| Crystal | Symmetry | Method | Result |
|---|---|---|---|
| monoclinic Ca2(CN2)Cl2 | C2/m, #12 | DFT (r2SCAN) | volume of the unit cell (14 atoms) 255.8 Å³ |
| cubic In | Pm-3m, #221 | MS2 | volume of the unit cell (1 atom) 26.96 Å³ |
| orthorhombic Ga2SeS2 | Imm2, #44 | DFT (r2SCAN) | volume of the unit cell 229.3 Å³; number of formula units Z 2 |
| orthorhombic Pb3GeS4 | Pmn2_1, #31 | DFT-PBEsol | volume of the unit cell 396.8 Å³; number of atoms in the cell 16 |
| monoclinic La3Bi5O8Te4 | Cm, #8 | r2SCAN+D4 | volume of the unit cell (Z = 2) 833.6 Å³ |
| cubic MgZr | Pm-3m, #221 | DFT (r2SCAN) | volume of the unit cell 43.66 Å³; number of formula units Z 1 |
| cubic ordered Al0.25Ga0.75P | P-43m, #215 | DFT (LDA) | volume of the unit cell (8 atoms) 160.6 Å³ |
| tetragonal Ti2Pd2Sn | P4/mbm, #127 | DFT (r2SCAN) | volume of the unit cell 169.8 Å³; number of formula units Z 2 |
| EuGe2-type BaSi2 | - | DFT-PBEsol | volume of the unit cell (3 atoms) 73.31 Å³ |
| PdSiSe | P213 | DFT (LDA) | volume of the unit cell (Z = 4) 203.9 Å³; volume per atom 16.99 Å³ |
| tetragonal Ti3TaRu2 | P4/mmm, #123 | DFT (r2SCAN) | volume of the unit cell (6 atoms) 92.49 Å³ |
| pyrochlore AgTaO3 | Fd-3m, #227 | DFT-PBEsol | volume of the unit cell 1126 Å³; number of formula units Z 16 |
| hexagonal TiNiGa | P-62m, #189 | DFT (r2SCAN) | volume of the unit cell (Z = 3) 122.4 Å³; volume per atom 13.60 Å³ |
| tetragonal Bi2MnAlO6 | I4/m, #87 | DFT (LDA) | volume of the unit cell 216.9 Å³; number of atoms in the cell 20 |
| monoclinic Zr2CN | C2/c, #15 | DFT (r2SCAN) | volume of the unit cell 402.2 Å³; number of atoms in the cell 32 |
| trigonal ordered Sn0.75Ge0.25Se2 | P-3m1, #164 | r2SCAN+rVV10 | volume of the unit cell 306.0 Å³; number of atoms in the cell 12 |